At the r2SCAN level, AuSn8W7O32 (P1) (remark: the magnetic order is undecided) shows a site magnetic moment (max.) of 0.10 μB and a magnetic polarization J of 0.02 T.